Computed values

Compound  Space group  Method  G-modulus [GPa]  Tensile modulus [GPa]
Sr₃Al₂O₆ (tristrontium aluminate)  R3c, #161  r²SCAN  47  123